DFT results

rhombohedral AlSeSi (space group R-3m), p-type carriers / HSE06 + spin-orbit coupling / maximum S²σ/τ at room temperature for abs(S) ≥ 100 μV/K 6.8 ×10¹⁰ W/(m K² s) / maximum S²σ/τ at 600 K for abs(S) ≥ 100 μV/K 21 ×10¹⁰ W/(m K² s)
rhombohedral AgS<sub>2</sub>Y (space group R3m) / LDA / hole effective mass m<sub>h</sub>* harmonically averaged over directions 0.495 mₑ / median optical transition energy E<sub>med</sub> 4.782 eV
monoclinic Ca<sub>3</sub>MoO<sub>6</sub> (space group C2/m), electrons as charge carriers / r2SCAN + spin-orbit coupling / maximum S²σ/τ at room temperature 12 ×10¹⁰ W/(m K² s) / maximum S²σ/τ at 600 K 30 ×10¹⁰ W/(m K² s) / maximum S²σ/τ at 900 K 39 ×10¹⁰ W/(m K² s)
KTlHg2Te4 (space group I-42m) / r2SCAN+rVV10 / magnetization M 0.00 μB per atom
D03 Ta<sub>3</sub>W, Cu as a dilute alloying solute / r2SCAN (remark: it replaces Ta; with a chemical potential of -0.01 eV for the replaced atom) / heat of solution ΔH<sub>sol</sub> from the pure element 0.65 eV
Au(001)/GaAs(001) interface / r2SCAN (remark: an idealized interface; this method failed its lab check on Si and Ge) / electron Schottky barrier height 0.60 eV / p-type SBH 0.36 eV
P63/mmc TiSe(10-10) on Pm-3m TbMg(100) / r2SCAN+rVV10 / ideal work of separation 1.86 J/m² / shortest interfacial contact distance 2.70 Å / CPD 1.04 eV
half-Heusler MgCuSb (space group F-43m), 121Sb Mössbauer spectrum / r2SCAN / chemical isomer shift of antimony with respect to InSb 1.56 mm/s / quadrupolar coupling constant at the Sb nucleus 0.00 mm/s
monoclinic AlGaSe<sub>3</sub> (space group Cc), electrons as charge carriers / HSE06 + spin-orbit coupling / Seebeck coefficient S at T = 900 K and doping concentration 1e+18 cm⁻³ -593 μV/K / Seebeck coefficient S at T = 900 K and doping concentration 1e+19 cm⁻³ -396 μV/K / Seebeck coefficient S at T = 900 K and doping concentration 1e+20 cm⁻³ -211 μV/K / Seebeck coefficient S at T = 900 K and doping concentration 1e+21 cm⁻³ -77 μV/K
monoclinic Ba<sub>3</sub>P<sub>4</sub>Tl<sub>2</sub> (space group C2/c) / PBEsol / electron band mass 0.30 mₑ
rhombohedral Cu<sub>4</sub>W (space group R-3m) / PET-OMat-S (machine-learned potential) / volume per atom 13.0 Å³/atom
cubic AlP(100) on α-Bi<sub>2</sub>Ti<sub>4</sub>O<sub>11</sub>(100) / r2SCAN+rVV10 with HSE06 band edges / hole barrier from AlP into Bi<sub>2</sub>Ti<sub>4</sub>O<sub>11</sub> 2.09 eV / electron barrier from Bi<sub>2</sub>Ti<sub>4</sub>O<sub>11</sub> into AlP 0.80 eV
monoclinic Fe<sub>2</sub>Pd<sub>2</sub>Pt<sub>3</sub> (space group C2/m), spins parallel / r2SCAN / maximum spin magnetic moment on a single atom 3.361 μB
tetragonal FeSiZr<sub>4</sub> (space group P4/mcc) / r2SCAN / magnetic ordering temperature in the mean-field approximation 734 K / Weiss temperature 734 K
hexagonal AuGaHf<sub>4</sub>N<sub>2</sub>(11-20) (space group P-6m2), 8.0 Å film / PBEsol / E<sub>surf</sub> 2.13 J/m²
monoclinic C<sub>12</sub>H<sub>9</sub>I<sub>2</sub>N<sub>3</sub>Pb (space group Cc) / r2SCAN+rVV10 / closest N–H contact distance 1.01 Å / closest C–H contact distance 1.08 Å / closest C–N contact distance 1.32 Å / C–C nearest-neighbor distance 1.37 Å / closest Pb–N contact distance 2.51 Å / closest H–I contact distance 2.78 Å
orthorhombic BaCaZn<sub>10</sub> (space group Pmmm) / r2SCAN / imaginary dielectric function ε<sub>2</sub> (interband only) at 0.5 eV 100 / imaginary dielectric function ε<sub>2</sub> (interband only) at 0.75 eV 39 / imaginary dielectric function ε<sub>2</sub> (interband only) at 1 eV 29 / imaginary dielectric function ε<sub>2</sub> (interband only) at 1.25 eV 26 / imaginary dielectric function ε<sub>2</sub> (interband only) at 1.5 eV 29 / imaginary dielectric function ε<sub>2</sub> (interband only) at 2 eV 26
monoclinic AlCdCuS<sub>3</sub> (space group Cm) / r2SCAN / pressure coefficient of the highest-frequency mode 7.2 cm-1/GPa / mode Grüneisen parameter γ(ω<sub>max</sub>) 1.16 / minimum mode Grüneisen parameter γ<sub>min</sub> (ω ≥ 50 cm-1) -1.5 / bulk modulus 76 GPa
rhombohedral CuIn<sub>4</sub>MnSe<sub>8</sub> (space group R3m) / r2SCAN+rVV10 / μ_0M_s 0.14 T / spin polarization at the Fermi level 100 %
cubic Ga<sub>4</sub>La<sub>3</sub>Ni<sub>4</sub> (space group I-43m) / r2SCAN / average Bader volume of La 22.9 Å3 / average Bader volume of Ni 15.1 Å3 / average Bader volume of Ga 19.8 Å3
hexagonal Al<sub>3</sub>CuIr<sub>2</sub>Zr<sub>3</sub> (space group P-62m) / r2SCAN / N(E<sub>F</sub>) 0.34 per eV per atom
monoclinic GeRuTe (space group P2<sub>1</sub>/c) / r2SCAN / magnitude of the Ru quadrupole coupling constant 140 MHz / position of the highest-frequency peak in the ruthenium NQR spectrum 37.4 MHz / EFG V<sub>zz</sub> (Te) 27.2 ×10²¹ V/m² / tellurium electric field gradient (EFG) asymmetry parameter 0.34
ZrB<sub>2</sub>/CdTe(110) Schottky junction / r2SCAN with HSE06 band edges (remark: this method failed a lab check: a barrier's change between two contacts on one III–V crystal; this method failed a lab check: a barrier's change between two nitrides or other such compounds on Si or Ge) / Schottky barrier to the conduction band -0.21 eV / Schottky barrier to the valence band 1.45 eV
Y5ScPd6 (space group Immm) / r2SCAN / average Bader volume of Y 15.4 Å3 / average Bader volume of Sc 11.5 Å3 / average Bader volume of Pd 26.9 Å3
BaSiTe3 (space group P-1) / MS-PBEl / electron band mass 0.76 mₑ
rhombohedral Al<sub>3</sub>S<sub>6</sub>Y (space group R-3m) / r2SCAN+rVV10 / formation enthalpy -1.30 eV per atom
orthorhombic AlSiTa (space group Pmn2<sub>1</sub>), 2 + 2 superlattice / PET-OMat-S (machine-learned potential) / bulk modulus B 148 GPa
cubic Mn<sub>2</sub>MoSi (space group Fm-3m) / r2SCAN / bulk modulus B 285 GPa
HOF (space group P212121) / r2SCAN+D3(BJ) (remark: doubtful: two programs disagree under rVV10) / volume per atom 9.1 Å³/atom
triclinic F<sub>17</sub>Mn<sub>12</sub>O<sub>7</sub> (space group P1) / r2SCAN+U / formation enthalpy -2.58 eV per atom
cubic Cr<sub>3</sub>Si (space group Fm-3m) / MACE-MPA-0 (machine-learned potential) / speed of sound (longitudinal, polycrystalline) 6.661 km s⁻¹ / transverse sound velocity v<sub>t</sub> of the polycrystalline aggregate 3.133 km s⁻¹ / Debye temperature (elastic) 467.1 K; vs experimental value: Cr3Si (Pm-3n): Debye temperature 439 K (film, Bloch-Grüneisen fit with parallel resistor, resistivity fit)
tetragonal PdTaZr<sub>2</sub> (space group P4/mmm) / r2SCAN / magnitude of the Ta quadrupole coupling constant 2251 MHz / position of the highest-frequency peak in the tantalum NQR spectrum 482 MHz / EFG V<sub>zz</sub> (Pd) -9.64 ×10²¹ V/m² / palladium electric field gradient (EFG) asymmetry parameter 0.00 / magnitude of the Pd quadrupole coupling constant 154 MHz / position of the highest-frequency peak in the palladium NQR spectrum 46.1 MHz